First-principles data

At the BEEF-vdW, on RPBE's structures level, the (001) face of SmPd2Pb (Pmma) shows an adsorption energy of CH3 by BEEF-vdW of 0.62 eV.